First-principles data

| Compound | Space group | System | Functional | Remark | Result |
|---|---|---|---|---|---|
| GdGaO<sub>3</sub> | Pnma, #62 | - | r2SCAN, with HSE06's ε∞ | - | static dielectric constant ε<sub>0</sub> 20.2 |
| MgAg<sub>6</sub>Al<sub>2</sub> | C2/c, #15 | - | r2SCAN meta-GGA | - | 4d-projected local density of states at the Fermi level per eV per silver atom 0.037; 3p-projected local density of states at the Fermi level per eV per aluminum atom 0.37 |
| Ca3Cu2Ga9 | C2/m | neutral Ga vacancy (6-fold site), 28-atom cell | AM05 | - | density of states within about 0.4 eV of the Fermi energy 0.310 states/eV per atom |
| Rb2Bi2US6 | #12 | - | r2SCAN+rVV10 | - | energy separation to the next valence band of the same spin 0.00 eV |
| Sr2RhTiO6 | #12 | - | r2SCAN meta-GGA | - | main component V<sub>zz</sub> of the EFG tensor at Sr -0.86 ×10²¹ V/m²; EFG asymmetry (Sr) 0.53; magnitude of e²qQ/h at the Sr site 6.31 MHz; highest nuclear quadrupole resonance frequency of strontium 1.03 MHz; main component V<sub>zz</sub> of the EFG tensor at Ti 0.14 ×10²¹ V/m²; EFG asymmetry (Ti) 0.55 |
| Ca<sub>2</sub>VN<sub>3</sub> | C2/c, #15 | p-type transport | r2SCAN + SOC | - | maximum S²σ/τ at room temperature 15 ×10¹⁰ W/(m K² s); maximum S²σ/τ at 600 K 24 ×10¹⁰ W/(m K² s); maximum S²σ/τ at 900 K 29 ×10¹⁰ W/(m K² s) |
| V<sub>5</sub>Ru<sub>2</sub>Fe | I4/mmm, #139 | +2% [001] uniaxial strain | DFT (PBEsol) | - | density of states within about 0.2 eV of the Fermi energy 0.867 states/eV per atom; E<sub>strain</sub> 5.361 meV atom⁻¹; axial stress under uniaxial loading (tensile positive) 6.988 GPa |
| Cs<sub>4</sub>TlCa<sub>3</sub>F<sub>12</sub> | Im-3m, #229 | - | r2SCAN meta-GGA | - | average net Bader charge per Cs atom 0.91 e; average net Bader charge per Tl atom 1.39 e; average net Bader charge per Ca atom 1.67 e; average net Bader charge per F atom -0.84 e |
| Sc<sub>6</sub>GaAl | Pm-3, #200 | - | r2SCAN meta-GGA | - | magnetic moment per atom 0.00 μB per atom |
| Mg<sub>3</sub>Ru<sub>2</sub> | P4<sub>1</sub>32, #213 | - | r2SCAN meta-GGA | - | main component V<sub>zz</sub> of the EFG tensor at Mg 1.96 ×10²¹ V/m²; EFG asymmetry (Mg) 0.09; magnitude of e²qQ/h at the Mg site 9.41 MHz; highest nuclear quadrupole resonance frequency of magnesium 2.82 MHz; main component V<sub>zz</sub> of the EFG tensor at Ru -7.07 ×10²¹ V/m²; EFG asymmetry (Ru) 0.00 |
| pyrochlore Tm<sub>2</sub>Ti<sub>2</sub>O<sub>7</sub> | - | vacancy on the oxygen sublattice, at (0.42, 0.12, 0.12), Wyckoff 48f, defect E<sub>form</sub> minimized over allowed chemical potentials | r2SCAN with HSE06 band edges | further charges may be stable | formation energy at the VBM for charge state +2 -5.44 eV; formation energy at the VBM for charge state +1 -1.76 eV; formation energy at the VBM for charge state 0 1.69 eV |
| RaFe2Cl8 | P-1 | - | r2SCAN+U+rVV10 | - | paramagnetic Curie–Weiss temperature -25 K |
| monazite LaPO<sub>4</sub> | - | - | LAK | - | elastic tensor component C<sub>33</sub> 182 GPa; elastic tensor component C<sub>44</sub> 45.3 GPa; elastic tensor component C<sub>66</sub> 45.0 GPa |
| rutile GeO2 | P42/mnm | -2% uniaxial strain along [110] | r2SCAN meta-GGA | - | mean transverse normal strain 0.242 % |
| LiBaP | P6<sub>3</sub>/mmc, #194 | - | HSE06 hybrid DFT | - | calculated band gap 1.72 eV |
| BaAuAgSnGe | C2, #5 | - | optPBE-vdW | - | V/N 25.8 Å³/atom |
| FrTl<sub>3</sub>Cl<sub>4</sub> | Cmmm, #65 | - | r2SCAN+rVV10 | - | m<sub>e</sub>* along c 0.34 m_e; effective electron mass in the a direction 0.37 m_e; electron effective mass m<sub>e</sub>* along the b direction 2.2 m_e |
| PdTiSe4 | #10 | - | r2SCAN+rVV10 | - | layer thickness between outermost atomic planes 3.04 angstrom; interlayer distance in the bulk crystal 5.87 angstrom; shortest interlayer contact 3.54 angstrom |
| C<sub>6</sub>H<sub>13</sub>N<sub>3</sub>O<sub>11</sub>P<sub>2</sub>Zn<sub>2</sub> | P-1, #2 | - | r2SCAN+rVV10 shifted to the HSE06 gap | - | energy at which direct absorption first reaches 1 per micrometre 6.09 eV; calculated offset of the absorption onset above the band gap 0.01 eV; energy at which direct absorption first reaches 10 per micrometre 6.09 eV; direct-transition absorption coefficient α(589 nm) 0.00 per μm; theoretical maximum power conversion efficiency of a 0.5 μm thick solar cell from direct absorption 0.0 % |
| BaSr<sub>3</sub>Te<sub>4</sub> | Pm-3m, #221 | - | r2SCAN+rVV10 | - | highest phonon frequency ω<sub>max</sub> 160 1/cm; highest Γ-point LO phonon wavenumber 160 1/cm; average phonon frequency ⟨ω⟩ 92 1/cm; Debye temp. (from avg. phonon frequency) 177 K; width of the largest phonon bandgap 0 1/cm; energy of zero-point lattice vibrations 17.2 meV atom⁻¹ |
| Hf<sub>2</sub>MoPt | P4/mmm, #123 | - | optB88-vdW | - | K<sub>0</sub> 175 GPa |
| SrCa5O6 | C2/m | Cl on O's site, site 8j at 0.24 0.33 0.75, in the growth that favours it most | r2SCAN with HSE06 band edges | further charges may be stable | formation energy at the VBM for charge state +1 -2.01 eV; formation energy at the VBM for charge state 0 3.15 eV |
| LaNiRhGa2 | P4/nmm | - | r2SCAN meta-GGA | - | K<sub>0</sub> 115 GPa |
| BaEuFe2O5 | P4/mmm | - | HSE06 hybrid DFT | - | largest sphere-integrated Eu moment magnitude 6.03 Bohr magnetons; largest sphere-integrated Fe moment magnitude 3.76 Bohr magnetons |